Computed values

r²SCAN gives millerite (NiS) (R3m, #160) a reflectance (λ = 450 nm) of 52 %, a reflectance (λ = 550 nm) of 54 %, a reflectance (λ = 633 nm) of 58 % and a reflectance (λ = 650 nm) of 59 %.
an optimally tuned hybrid (PBE-based) gives CdAsP (I2$_{1}$2$_{1}$2$_{1}$, #24) a tuned SR EXX fraction of 23.3 % and a second central moment of the Wannier function used in the tuning procedure of 4.31 Å².
r²SCAN predicts that SrAsH (R3m, #160) has a pressure coefficient of the band gap dE_g/dP of -63.5 meV/GPa, a calculated V(dE_g/dV) of 2.31 eV, a calculated direct-gap volume deformation potential a$_{V}$ of 1.41 eV and an inverse volume compressibility of 36.5 GPa.
r²SCAN predicts that Al$_{2}$Si$_{2}$O$_{7}$ (C2/m, #12) has a bulk elastic modulus of 195 GPa.